Formula & Space group & System & Functional & Remark & Result \\
\hline
BaV2(P2O7)2 & P-1 & - & HSE06 & - & sizes of the largest moments within atomic spheres (V) 1.54 μB \\
SrCa2As2 & P-3m1 & - & r2SCAN+SOC & - & undoped Seebeck coefficient (a, 900 K) -690 μV/K; undoped Seebeck coefficient (c, 900 K) -260 μV/K \\
Ca6PtSb2 & P-62m & - & r2SCAN+rVV10 & - & states at the Fermi level 0.46 per eV per atom \\
K2MnF5·H2O & P21/m & - & r2SCAN+U & without LO-TO splitting & highest zone-center phonon frequency 3598 cm⁻¹ \\
Zr2Fe3Ge & P63/mmc & - & r2SCAN & - & electrons per atom (filled shells, Zr 4d) 3.2; band centre from the Fermi level (filled shells, Zr 4d) -2.26 eV; electrons per atom (filled shells, Fe 3d) 6.8; band centre from the Fermi level (filled shells, Fe 3d) -2.40 eV; electrons per atom (filled shells, Ge 4s) 1.4; band centre from the Fermi level (filled shells, Ge 4s) -9.59 eV \\
BaC₂O₄·H₂O & C2/m, monoclinic & - & r2SCAN & - & elastic constant (C44) 10.0 GPa; elastic constant (C55) 24.5 GPa; elastic constant (C66) 8.5 GPa; elastic constant (C15) -11.8 GPa; elastic constant (C25) -2.1 GPa; elastic constant (C35) -9.9 GPa \\
2H-WS₂ & - & complex formed by a C-for-S substitution and a Re-for-W substitution (CS–ReW) & HSE06 & - & transition level above valence band (0/-1) 0.92 eV; transition level below conduction band (0/-1) 0.59 eV \\
PdCu₂GeO₅ & Cmc2₁, orthorhombic & - & r2SCAN & - & volume 10.6 Å³ per atom \\
Sc₂Ba₃O₅S & P4/mmm, tetragonal & for T = 600 K & r2SCAN & - & median speed (heat carriers along the worst direction) 2.0 km/s; median lifetime (heat carriers along the worst direction) 4.0 ps \\
KYbB₄H₁₆ & C2/c, monoclinic & - & r2SCAN & without LO-TO splitting & highest zone-center phonon frequency 2589 cm⁻¹ \\
Sb3AsS6 & Pmc21 & - & HSE06+SOC & - & undoped Seebeck coefficient (a, 900 K) -577 μV/K; undoped Seebeck coefficient (b, 900 K) -172 μV/K \\
Zr₃LiSe₆ & P-3m1, trigonal & - & r2SCAN+rVV10 & - & electrons per atom (filled shells, Zr 4d) 2.8; electrons per atom (filled shells, Se 4p) 4.6; band centre from the Fermi level (filled shells, Se 4p) -3.60 eV \\
ordered Cs₀.₅Rb₁.₅S & P-4m2, tetragonal & - & PBEsol & without LO-TO splitting & highest zone-center phonon frequency 178 cm⁻¹ \\
Sn₄Pt₂Ni & C2/m, monoclinic & - & r2SCAN & - & mean Bader charge (Ni) -0.29 e; mean Bader charge (Pt) -1.09 e; mean Bader charge (Sn) 0.62 e \\
WYSr₂O₆ & C2/m, monoclinic & - & r2SCAN+U & - & Neel temperature 24 K; mean field temperature 57 K; Curie Weiss temperature -58 K; magnon bandwidth 30 meV; fastest magnon speed 21 km/s; slowest magnon speed 1.2 km/s \\
C₉H₂₄Ga₂N₂ & P2/c, monoclinic & - & r2SCAN+rVV10 & - & elastic constant (C46) -0.7 GPa \\
Sc₄Se₂S & Cmmm, orthorhombic & - & r2SCAN & - & formation energy -1.58 eV per atom \\
TcCu₂Br₆ & P2₁/c, monoclinic & temperature: 300 & r2SCAN & - & share of the heat-carrying phonons' scattering that is by four-phonon collisions at 300 K by the Boltzmann equation in r2SCAN 19.0 %; free path beyond which half of the heat is carried at 300 K by the Boltzmann equation in r2SCAN 33.2 nm \\
PbCu4(SeO3)4Br2 & C2/c & - & r2SCAN+U & - & field gradient Vzz (Pb) -2.93 ×10²¹ V/m²; field gradient's asymmetry (Pb) 1; field gradient Vzz (Br) 6.64 ×10²¹ V/m²; field gradient's asymmetry (Br) 0.25; quadrupole coupling size (Br) 49.5 MHz; highest NQR line (Br) 25.0 MHz \\
Sb₂Se₃ & C2/m, monoclinic & Fe-for-Sb substitution (FeSb), Wyck. 4i, x/a = 0.3, y/b = 0, z/c = 0.86 & r2SCAN+rVV10 with HSE06 band edges & - & emission width at 300 K (hole capture at charge -1) 0.22 eV \\
Zr4CrZn3 & P4/mmm & - & r2SCAN & - & log moment slope with log volume 2.82; hydrostatic bulk modulus 107 GPa \\
AuAg₂PS₄ & Fmm2, orthorhombic & - & r2SCAN & signs depend on the cell's orientation & second-harmonic coefficient (d32) 26.9 pm/V; second-harmonic coefficient (d31) -10.9 pm/V; second-harmonic coefficient (d33) -2.70 pm/V \\
Nd₂(HPO₃)₃·H₂O & P2₁/c, monoclinic & - & r2SCAN & - & electrons per atom (filled shells, Nd 5d) 1.1; band centre from the valence band top (filled shells, Nd 5d) -3.03 eV; electrons per atom (filled shells, H 1s) 0.8; band centre from the valence band top (filled shells, H 1s) -4.24 eV; electrons per atom (filled shells, P 3p) 1.4; band centre from the valence band top (filled shells, P 3p) -4.84 eV \\
C₉H₁₀N₄S₂ & P-1, triclinic & O-for-N substitution (ON), Wyck. 2i, x/a = 0.39, y/b = 0.29, z/c = 0.87 & r2SCAN+rVV10 with HSE06 band edges & further charges may be stable & zero phonon line (electron capture at charge +1) 2.18 eV; relaxation energy (electron capture at charge +1) 0.82 eV; mean phonon energy (electron capture at charge +1) 64 meV; classical barrier to nonradiative capture (electron capture at charge +1) 0.57 eV; emission peak if radiative (electron capture at charge +1) 1.36 eV; emission width at 300 K (electron capture at charge +1) 0.59 eV \\